Simulation summary

[DFT-PBEsol] SmPb2Sn (space group P4/mmm): energy to lift an f electron into the empty bands, in the Hubbard-I limit = 6.2 eV
[DFT-PBEsol] CeCo6Ni6B6 (space group R-3m): energy to lift an f electron into the empty bands, in the Hubbard-I limit = 1.4 eV